LaTeCl (P4/nmm) / r2SCAN+rVV10 / vibrational free energy at 50 K 23 meV/atom / vibrational free energy at 100 K 17 meV/atom / vibrational free energy at 200 K -7 meV/atom / vibrational free energy at 298 K -43 meV/atom / vibrational free energy at 600 K -197 meV/atom / vibrational free energy at 1000 K -461 meV/atom